First-principles data

Crystal, Space group, System, Theory, Computed band gap [eV], experimental value
La2CdS2I4, #166, -, HSE, 2.92, -
LiCd2AlS4, #82, -, HSEsol, 3.40, -
ScAlN2, #166, +0.8% (0001) biaxial strain, HSE, 1.92, -
Cs4TeCl2, #123, -, r2SCAN+rVV10, 1.94, -
dolomite (CaMgC2O6), -, under 8 GPa pressure, GGA-PBEsol, 5.10, -
PbTh3Si4O16, #115, -, HSE, 1.84, -
AlB2-type magnesium diboride, #191, -1.6% strain applied along the [0001] axis, r²SCAN, 0.00, "unstrained MgB2 (P6/mmm): band gap = 0 eV (a metal, no gap)"
PbMgF6, #148, -, r²SCAN, 4.05, -
lithium scandate, #141, -, HSE, 5.74, -
CsTlCl2, #6, -, HSE, 3.69, -
NbCrAlC, #187, +0.8% (11-20) biaxial strain, optB88-vdW, 0.00, -
lead iodide, #62, -, HSE, 3.12, PbI2 (P-3m1): band gap = 2.4 eV
MnRh2H, #119, -, r²SCAN, 0.00, -
Ba7Mn16P16, P4/mmm, -, r²SCAN, 0.00, -
rock-salt potassium bromide, #225, -, HSE06@PBE, 5.59, "band gap = 7.4 eV (rock salt, mostly low-temperature values)"
BeGaAsTe, #160, -, HSE, 1.68, -